Calculated properties

Mn₄N (space group Pm3̄m); GGA-PBEsol (remark: doubtful); magnetic moment 1.54 μB per formula unit
Sc₃AgC (space group Pm3̄m); r²SCAN; magnetic moment 1.59 μB per formula unit
D024 HfPt3 (space group P63/mmc); r²SCAN; magnetic moment 0.00 μB per formula unit
Li₈TaO₆ (space group P1̄); r²SCAN; magnetic moment 0.00 μB per formula unit
Pt₂Te₁₃ (space group P2₁/m); r²SCAN+rVV10; magnetic moment 0.00 μB per formula unit
BiTiO₃ (space group P4mm); LDA; magnetic moment 0.01 μB per formula unit
α-Rh₂As; r²SCAN; magnetic moment 0.00 μB per formula unit
TiFe₂GaC₂ (space group P6₃/mmc); GGA-PBEsol; magnetic moment 0.00 μB per formula unit
Tl2NiCl2F2 (space group C2/m); r²SCAN+U+rVV10; magnetic moment 0.00 μB per formula unit
PrAg₂Si₂ (space group I4/mmm); GGA-PBE (remark: other calculations of this phase find no net moment); magnetic moment 2.24 μB per formula unit
LiAgHgSnS₄ (space group I4̄); r²SCAN; magnetic moment 0.00 μB per formula unit
MnMoO4 (space group Cmcm); r²SCAN+U; magnetic moment 0.00 μB per formula unit
KYGeS₄ (space group P2₁); r²SCAN; magnetic moment 0.00 μB per formula unit
CH (space group Pnma); r²SCAN+rVV10; magnetic moment 0.00 μB per formula unit
BaNd₂MnO₅ (space group I4/mcm); r²SCAN+U (remark: 4f moments left out); magnetic moment 0.00 μB per formula unit
MoZn₂Cu (space group I4/mmm); r²SCAN (remark: another spin order may be lower); magnetic moment 1.23 μB per formula unit
Bi₂Ti₅O₄ (space group I4/mmm); r²SCAN; magnetic moment 0.00 μB per formula unit
Ca₂CrO₃I (space group P4/nmm); LDA+U (remark: another spin order may be lower); magnetic moment 3.00 μB per formula unit
ThAgSi (space group P6̄m2); r²SCAN (remark: the magnetic order is undecided); magnetic moment 0.34 μB per formula unit
MoTeSe (space group R3m); rev-vdW-DF2; magnetic moment 0.00 μB per formula unit
SrTcBr6 (space group C2/m); r²SCAN+rVV10; magnetic moment 0.00 μB per formula unit
Fe₂AlB₂ MAB phase; r²SCAN+rVV10; magnetic moment 2.99 μB per formula unit
Li₂ZnF₄ (space group P4₁22); PBE0; magnetic moment 0.00 μB per formula unit
Sr₂Mn₃Sb₂O₂ (space group I4/mmm); r²SCAN; magnetic moment 0.00 μB per formula unit
Co₂₁PdAl₁₇Te₂ (space group I4mm); r²SCAN (remark: the magnetic order is undecided); magnetic moment 9.01 μB per formula unit
YbRhGe (space group Pnma); r²SCAN; magnetic moment 0.00 μB per formula unit
WReS₄ (space group P6̄m2); GGA-PBE (remark: another spin order may be lower); magnetic moment 0.62 μB per formula unit
orthorhombic CaSnO₃; r²SCAN; magnetic moment 0.00 μB per formula unit
Co₂PdPt₅ (space group I4/mmm); r²SCAN+rVV10 (remark: another spin order may be lower); magnetic moment 6.16 μB per formula unit
CrReO₄ (space group C2/m); GGA-PBE; magnetic moment 0.00 μB per formula unit
Nb₅Al (space group Cmmm); r²SCAN; magnetic moment 0.00 μB per formula unit
skutterudite RhAs₃; r²SCAN+rVV10; magnetic moment 0.00 μB per formula unit